With r²SCAN, we obtain for HfNiGa in #189 (uniaxial ε_[0001] = +3%, ε⊥ = 0) (remark: doubtful: the k-mesh, or the interpolation on it, may be too coarse) an elastic strain energy of 8.819 meV/atom and a σ_uniaxial (tensile > 0) of 5.784 GPa.

With r²SCAN, we obtain for tetragonal SrSnO3 in #140 (-3% (001) biaxial strain) an elastic strain energy of 23.89 meV/atom and a half-trace of the in-plane stress tensor (compression negative) of -9.678 GPa.

With r²SCAN, we obtain for YAl2 in P6/mmm (-2% biaxial strain in the (0001) plane) (remark: doubtful) an elastic strain energy of 9.443 meV/atom.

Calculations on Zn3Cd2In2S8 in #22 (-3.6% (001) biaxial strain) with BEEF-vdW yield an elastic strain energy of 13.64 meV/atom and a half-trace of the in-plane stress tensor (compression negative) of -2.504 GPa.

With PET-OMat-S (machine-learned potential), we obtain for B2NP in #115 (+2.4% (110) biaxial strain) an elastic strain energy of 15.35 meV/atom and a half-trace of the in-plane stress tensor (compression negative) of 11.54 GPa.

Calculations on Cs3K2AuSb2 in R-3m (+2.4% biaxial strain in the (0001) plane, other dimensions held) with PET-OMAD-S (machine-learned potential) yield an elastic strain energy of 5.427 meV/atom and a half-trace of the in-plane stress tensor (compression negative) of 0.866 GPa.

Calculations on Sr2PtH4 in #139 (-1% (001) biaxial strain) with LDA+SOC yield an elastic strain energy of 0.932 meV/atom and a half-trace of the in-plane stress tensor (compression negative) of -1.121 GPa.

Calculations on MgB2GeO6 in #148 ([1-100], [0001] shear strain component = +3%) with MACE-MPA-0 (machine-learned potential) yield an elastic strain energy of 1.781 meV/atom and a shear component of the stress tensor of 2.097 GPa.

With r²SCAN+D3(BJ), we obtain for C18H14O2Se2 in P-1 (+3% biaxial strain in the (001) plane) an elastic strain energy of 0.865 meV/atom and a half-trace of the in-plane stress tensor (compression negative) of 0.387 GPa.

Calculations on zincblende MgSe ([001], [110] shear strain component = +1.2%) with GGA-PBEsol yield an elastic strain energy of 0.260 meV/atom and a shear component of the stress tensor of 0.267 GPa.

With GGA-PBEsol, we obtain for scheelite-type LuVO4 in I41/a (+1.6% biaxial strain in the (001) plane, other dimensions held) an elastic strain energy of 6.303 meV/atom and a half-trace of the in-plane stress tensor (compression negative) of 5.876 GPa.

With PET-MAD-S 1.6 (machine-learned potential), we obtain for stannite Cu2ZnGeSe4 in #121 (under uniaxial strain of -1.2% in the [100] direction) an elastic strain energy of 0.462 meV/atom and a σ_uniaxial (tensile > 0) of -0.542 GPa.

Calculations on CdIn2SiO6 in #146 (biaxially strained by +2.25% in the (0001) plane, cell otherwise fixed) with PET-OMAD-S (machine-learned potential) yield an elastic strain energy of 15.80 meV/atom and a half-trace of the in-plane stress tensor (compression negative) of 9.302 GPa.

Calculations on Fe5PtPd3Ni in #99 (biaxially strained by -1.5% in the (100) plane, cell otherwise fixed) with GGA-PBEsol (remark: doubtful) yield an elastic strain energy of 9.489 meV/atom.

With r²SCAN+rVV10, we obtain for Cs2SrPb2Se4 in #12 (-1.5% (001) biaxial strain) an elastic strain energy of 2.288 meV/atom and a half-trace of the in-plane stress tensor (compression negative) of -0.698 GPa.

With SevenNet-0 (machine-learned potential), we obtain for Zn5S2SeTe2 in #8 (-2% (001) biaxial strain) an elastic strain energy of 4.168 meV/atom and a half-trace of the in-plane stress tensor (compression negative) of -1.376 GPa.